compound; space group; method; valence-band separation E_v1 − E_v2 [eV]
monoclinic KBaCuBr4; No. 11; r2SCAN+rVV10; 0.01
orthorhombic TlICl4; No. 70; r2SCAN+rVV10; 0.29
HT-clinoenstatite magnesium metasilicate; -; r²SCAN; 0.30
NaBrF2; P63/mmc; r²SCAN; 0.00
tetragonal Sr3SnTe4; No. 123; r2SCAN+rVV10; 1.10
monoclinic Rb2Li2HfS4; No. 12; r²SCAN; 0.07
monoclinic Ca2MgPoO6; No. 14; r²SCAN; 0.00
C32H32N2O2; P-1; r2SCAN+rVV10; 0.55
C7H9NO; P21/c; r2SCAN+rVV10; 0.00
trigonal Rb2NaRhBr6; No. 164; r2SCAN+rVV10; 0.00
monoclinic lanthanum beryllate; No. 15; r²SCAN; 0.15
triclinic Bi4Mg(P2O7)4; No. 1; r²SCAN; 0.11
C17H16O; P21; r2SCAN+rVV10; 0.00
triclinic C4H4ClCuN2S; No. 2; r2SCAN+rVV10; 0.00
C8H9NO3; P21; r2SCAN+rVV10; 0.06
YNbO2(SeO3)2; Cmce; r²SCAN; 0.00
Sm2ThS5; Pnma; r²SCAN; 0.00
CaSn2S4; Ama2; r2SCAN+rVV10; 0.71
monoclinic hafnium selenite; No. 14; r²SCAN; 0.02
rhombohedral TbHICl; No. 160; r2SCAN+rVV10; 0.00
CsK4Br5; Immm; r2SCAN+rVV10; 0.00
rhombohedral Cs6US6; No. 148; r2SCAN+rVV10; 0.00
Fr2HgPdCl6; I4/mmm; r2SCAN+rVV10; 0.41
monoclinic C6H4Br2O; No. 14; r2SCAN+rVV10; 0.00
triclinic C13H13N3O2S; No. 2; r2SCAN+rVV10; 0.05
monoclinic RbLaSnS4; No. 11; r2SCAN+rVV10; 0.26
CsNaCeS3; P21/m; r2SCAN+rVV10; 0.01
tetragonal C8H24N2O4S; No. 137; r2SCAN+rVV10; 0.00
Ba2Ga(OH)7; C2/c; r²SCAN; 0.00
monoclinic Na3LaEr2S6; No. 12; r²SCAN; 0.00
triclinic C7H5ON; No. 2; r2SCAN+rVV10; 0.00
monoclinic bismuth niobate; No. 5; r²SCAN; 0.65